We ran HSE06+D3 on ordered SnSe0.5S0.5 (space group Pmc21, orthorhombic) and found that its magnetic moment is 0.00 Bohr magnetons per atom.
We ran r2SCAN on ZrNb3C4 (space group P-3m1) and found that its K is 288 GPa, its modulus of elasticity in shear is 170 GPa and its Young's modulus is 426 GPa.
When TiGe2O6 (space group Pmn21, orthorhombic) is calculated with r2SCAN, the ρ_calc is 5.51 g cm⁻³, the ΔE vs. competing phases is 9 meV atom⁻¹ and the cohesive energy Ec is 5.59 eV/atom.
We ran PBE on cubic SnTiO3 and found that its ρ_calc is 5.80 g cm⁻³, its ΔE vs. competing phases is 168 meV atom⁻¹ and its cohesive energy Ec is 5.74 eV/atom.
When NbSe3 (space group P21/m, monoclinic) (wavelength: 633, thickness: 10) is calculated with r2SCAN, for the best-conducting or the mean polarisation (remark: above a zero of ε1 at 2.30 eV that is too damped to count), the energy ħω_pl of the lowest plasma resonance (highest-conductivity or mean polarisation) is 20.79 eV.
When GaY3Te6 (space group Fdd2, orthorhombic) is calculated with r2SCAN+rVV10, the formation energy is -1.24 eV/atom.
When CdPb4Te5 (space group I4, tetragonal) is calculated with r2SCAN+rVV10, the volume is 32.9 A^3/atom.
We ran r2SCAN on RbCsS (space group F-43m, cubic) and found that its ρ_calc is 3.25 g cm⁻³ and its ΔE vs. competing phases is 22 meV atom⁻¹.